LDA gives Co5Ru3 (Cmmm) a density of states within about 0.2 eV of the Fermi level of 1.655 states/eV per atom, a spin polarisation near the Fermi level of -1.00 % and a largest spin moment on one atom of 1.251 μB.